Simulation summary

| crystal | space group | case | functional | remark | result | measured |
|---|---|---|---|---|---|---|
| Ag3CsSe2 | C2/m | - | r2SCAN + spin-orbit coupling | The undoped crystal's own electrons and holes change the coefficient by 10 μV/K or more up to 10¹⁸ per cm³ at 600 K and up to 10¹⁹ at 900 K, and the second set's often at heavier doping and lower temperature too. Those values, of which some even have their sign reversed, hang on the gap, and on giving electrons and holes the same relaxation time. r2SCAN usually makes a gap too narrow. HSE06 gives these bands a gap of 0.94 eV | electrical conductivity per relaxation time σ/τ of the undoped material at 300 K 0.00014 ×10¹⁸ per Ω m s; electrical conductivity per relaxation time σ/τ of the undoped material at 600 K 0.042 ×10¹⁸ per Ω m s; electrical conductivity per relaxation time σ/τ of the undoped material at 900 K 0.35 ×10¹⁸ per Ω m s | - |
| HfZr2TiN2 | Amm2 | - | SevenNet-0 (machine-learned potential) | - | softest optical mode frequency at q = 0 (negative if unstable) -38.33 1/cm | - |
| Pd2ZrAl | R-3m | - | r2SCAN meta-GGA | - | imaginary part of the dielectric constant due to interband transitions at 3 eV 9.8; imaginary part of the dielectric constant due to interband transitions at 5 eV 12 | - |
| aragonite CaCO3 | Pnma | - | BLYP | of the electrons alone, at long wavelengths | index of refraction 1.67; optical anisotropy Δn 0.171 | refractive index = 1.63 (aragonite, at 589 nm, mean of principal indices), size of the birefringence = 0.15 (aragonite, single crystal, at 589 nm) |
| Zn8Au2Cu | C2/m | - | r2SCAN meta-GGA | - | Drude plasma energy ħΩ_p 7.44 eV; vF,rms 11.1 ×10⁵ m/s; product of resistivity and mean free path 10.5 ×10⁻¹⁶ Ω m²; minimum plasma frequency 6.46 eV; maximum plasma energy ħω_p 8.38 eV; electrical resistivity times electron mean free path (ρ·λ) for transport along the best axis 8.81 ×10⁻¹⁶ Ω m² | - |
| BiRuSc4 | C2/c | - | r2SCAN meta-GGA | - | average QTAIM atomic volume of Sc 15.8 Å^3; average QTAIM atomic volume of Ru 33.3 Å^3; average QTAIM atomic volume of Bi 45.5 Å^3 | - |
| Sn in place of Ga at the interface of Pd(001) on GaAs(001) | - | 0.78×10¹⁴ per cm² | r2SCAN meta-GGA | an idealized interface; this method failed its lab check on Si and Ge | change in electron barrier height upon doping 0.00 eV | - |
| TcSrTeO6 | P312 | - | r2SCAN meta-GGA | - | nearest-neighbour Te–O distance 1.94 Å; nearest-neighbour Tc–O distance 2.02 Å; nearest-neighbour Sr–O distance 2.53 Å | - |
| CoKTeO6 | P312 | - | r2SCAN+U shifted to the HSE06 gap | - | no(589 nm) 2.82; refractive index nc at 589 nm 2.23 | - |
| Mg5VO6 | C2/m | - | GGA-PBEsol | doubtful | directionally averaged hole effective mass (harmonic mean) 4.820 m_0 | - |
| KTeI3 | P1 | - | r2SCAN+rVV10 | - | computed smallest same-k valence-to-conduction gap with SOC 1.52 eV | - |
| RbSmC2O6 | C2/c | - | HSE06 hybrid DFT | 4f levels left out | computed min. direct gap 6.10 eV | - |
| Sr4Te3 | R-3m | - | vdW-DF3-opt2 | - | magnetic moment per atom 0.00 μB per atom | - |
| ScZr3N | Pm-3m | - | r2SCAN meta-GGA | - | mean atomic volume 19.1 Å^3/atom | - |
| TiNiGe | Pnma | electrons | HSE06 + spin-orbit coupling | - | 600 K Seebeck coefficient when doped to 1e+18 carriers per cubic centimeter -24 μV K⁻¹; 600 K Seebeck coefficient when doped to 1e+19 carriers per cubic centimeter -25 μV K⁻¹; 600 K Seebeck coefficient when doped to 1e+20 carriers per cubic centimeter -34 μV K⁻¹; 600 K Seebeck coefficient when doped to 1e+21 carriers per cubic centimeter -52 μV K⁻¹ | - |
| KCuS | Pnma | electrons | HSE06 + spin-orbit coupling | - | peak thermoelectric power factor per relaxation time at 300 K for a thermopower magnitude of 100 μV/K or more 4.7 ×10¹⁰ W/(m K² s); peak thermoelectric power factor per relaxation time at 600 K for a thermopower magnitude of 100 μV/K or more 17 ×10¹⁰ W/(m K² s) | - |
| CaNi2In9 | P6/mmm | - | r2SCAN meta-GGA | - | nearest-neighbour Ni–In distance 2.52 Å; nearest-neighbour Ca–In distance 3.76 Å | - |
| Cr2MgO6 | Amm2 | - | r2SCAN+U | - | elastic stiffness C11 210 GPa; elastic stiffness C12 31.7 GPa; elastic stiffness C13 24.1 GPa; elastic stiffness C22 141 GPa; elastic stiffness C23 48.1 GPa; elastic stiffness C33 80.7 GPa | - |
| RbMgPuBr6 | P-31c | - | r2SCAN+U | - | abs(CQ) for Mg 0.512 MHz; highest ν_NQR(Mg) 0.148 MHz; Vzz at the Br nucleus -10.7 ×10²¹ V/m²; EFG asymmetry parameter η at the Br site 0.28; abs(CQ) for Br 79.7 MHz; highest ν_NQR(Br) 40.4 MHz | - |
| NbCa3O6 | P21/c | (10-2) face, CaO-terminated, with O beneath and, on the other side, O-terminated, with Ca beneath | r2SCAN meta-GGA | - | surface energy averaged over both terminations 0.61 J/m^2; mean tensile surface stress τ (in-plane average) 1.3 N/m | - |
| GeSb2Se6 | P21/c | NM calculation | r2SCAN+rVV10 | - | volumetric mass density 4.48 g cm⁻³; atomization energy per atom 3.05 eV per atom | - |
| Sn4Cu2Sr3 | C2/m | - | r2SCAN meta-GGA | - | n(Cu 3d) per atom summed over filled states 9.8; normalized first moment of the occupied Cu 3d projected density of states about EF -2.87 eV; n(Sn 5s) per atom summed over filled states 1.6; normalized first moment of the occupied Sn 5s projected density of states about EF -7.28 eV; n(Sn 5p) per atom summed over filled states 3.5; normalized first moment of the occupied Sn 5p projected density of states about EF -2.01 eV | - |
| GaMnCuSe3 | Cm | - | r2SCAN meta-GGA | - | Vzz at the Cu nucleus 2.13 ×10²¹ V/m²; EFG asymmetry parameter η at the Cu site 0.46; abs(CQ) for Cu 11.3 MHz; highest ν_NQR(Cu) 5.87 MHz; Vzz at the Mn nucleus -1.34 ×10²¹ V/m²; EFG asymmetry parameter η at the Mn site 0.45 | - |
| InPd2Sr | Pmma | ε_biax = +2% in the (001) plane, all other strains zero | vdW-DF-cx | - | electronic DOS in a window of about ±0.2 eV centered on the Fermi energy 0.410 states/eV per atom | - |
| LuBa2AsO6 | Fm-3m | - | r2SCAN meta-GGA | - | softest optical mode frequency at q = 0 (negative if unstable) 127.4 1/cm; average ε∞ 4.209; directionally averaged long-wavelength refractive index 2.052; signed birefringence (nε − nω) 0.000 | - |
| In8Ba8O19 | Cm | vacancy on the In sublattice (VIn), site at 0.75 0 0.33, multiplicity 2, Wyckoff letter a | r2SCAN with HSE06 band edges | further charges may be stable | ZPL position for electron capture by a center of charge 0 1.57 eV; E_rel (e⁻ capture at q = 0) 0.81 eV; average phonon energy for electron capture in charge state 0 39 meV; lower limit of the Huang-Rhys parameter for electron capture at q = 0 20.9; classical NMP barrier (e⁻ capture, initial charge state 0) 0.18 eV; vertical emission energy for radiative electron capture by the 0 state 0.76 eV | - |
| B4N2PAs | Cm | - | GGA-PBEsol | - | computed Eg 0.00 eV | - |
| Cs4Y2O6 | C2/m | - | HSE06 hybrid DFT | - | computed min. direct gap 4.09 eV; computed band-gap energy (incl. SOC) 4.04 eV | - |
| Na5H29I2O24 | P-1 | - | r2SCAN+rVV10 | - | computed min. direct gap 2.71 eV; computed band-gap energy (incl. SOC) 2.71 eV | - |
| TiWO5 | Amm2 | -1% biaxial strain in the (010) plane | GGA-PBEsol | - | mean atomic volume 12.7 Å^3/atom | - |
| Sn2BeMgAs4 | I-4 | - | r2SCAN + spin-orbit coupling | The undoped crystal's own electrons and holes change the coefficient by 10 μV/K or more up to 10¹⁸ per cm³ at 900 K, and the second set's often at heavier doping and lower temperature too. Those values hang on the gap, and on giving electrons and holes the same relaxation time. r2SCAN usually makes a gap too narrow. HSE06 gives these bands a gap of 1.20 eV | intrinsic charge-carrier density (ni, 600 K) 7.5e+15 cm⁻³; intrinsic charge-carrier density (ni, 900 K) 2.8e+17 cm⁻³ | - |
| GaKTe2 | I-42d | - | GGA-PBEsol | doubtful: the cell is unstable against strain in DFT | elastic constant C11 46.57 GPa; elastic constant C12 18.40 GPa; elastic constant C13 14.11 GPa; elastic constant C33 15.97 GPa; elastic constant C44 8.72 GPa | - |